Calculated properties

At the PBEsol+D3 level, monoclinic Ga2In2Te3Se3 [Cm, No. 8] (remark: doubtful: it includes the strain energy of another functional's geometry) shows a mixing energy relative to InGaSe3 and InGaTe3 in the Cmc21 structure of 21.61 meV per atom.